Computed values

| Compound | Space group | Theory | Result |
|---|---|---|---|
| Zr4CrZn3 | P4/mmm, #123 | MACE-MPA-0 (machine-learned potential) | unit cell volume 146.0 Å³; number of formula units Z 1 |
| GeCSi10 | Cm, #8 | LDA | cell volume V (Z = 2) 431.7 Å³; volume per atom 17.99 Å³ |
| Lu2AsTe | P3m1, #156 | PBEsol | unit-cell volume (Z = 4) 389.0 Å³ |
| Ca2SnBiO6 | R3 | MACE-MPA-0 (machine-learned potential) | unit-cell volume (hexagonal axes, Z = 3) 431.8 Å³; volume per atom 14.39 Å³ |
| SrCaAg2 | Fm-3m | PET-MAD-S 1.6 (machine-learned potential) | unit-cell volume 434.8 Å³; number of formula units Z 4; volume per atom 27.17 Å³ |
| Ca4FeTaO8 | Cmmm, #65 | PBEsol | cell volume V 340.6 Å³; number of atoms in the cell 28 |
| Cu3Ga2P4 | P-42m, #111 | r2SCAN+rVV10 | cell volume (Z = 1) 154.9 Å³ |
| Au7CdInGa2 | C2, #5 | HSE06 | unit cell volume 420.2 Å³; number of atoms in the cell 22 |
| Mg2TiNbSn2 | P-4m2, #115 | r2SCAN | unit cell volume (Z = 1) 126.6 Å³; volume per atom 21.10 Å³ |
| BiB3O6 | I-42d, #122 | r2SCAN | unit-cell volume (Z = 4) 406.0 Å³ |
| Mg2ZrN2 | P-3m1, #164 | r2SCAN | unit-cell volume 68.41 Å³; number of formula units Z 1 |
| BaMg2Si2 | I4/mmm | r2SCAN | unit cell volume 237.8 Å³; number of formula units Z 2; volume per atom 23.78 Å³ |